r2SCAN+rVV10 predicts that monoclinic AgCu(NH3)4(SCN)3 (C2/m, monoclinic) has an Ag 4d electron count per atom (filled states) of 9.9, an Ag 4d-band center vs. VBM (occupied states) of -2.82 eV, a Cu 3d electron count per atom (filled states) of 9.3, a Cu 3d-band center vs. VBM (occupied states) of -2.20 eV, a C 2p electron count per atom (filled states) of 2.1 and a C 2p-band center vs. VBM (occupied states) of -4.56 eV.